According to Boltzmann equation in PET-OMat, on a structure that the potential relaxed and DFT didn't, InMoO3 [P-1] (temperature: 300) (remark: without scattering by spins) has a MLIP-based phonon thermal conductivity in the b direction at 300 K from Boltzmann transport theory of 1.88 W/(m·K) and a κL along c at 300 K (MLIP-BTE) of 2.66 W/(m·K).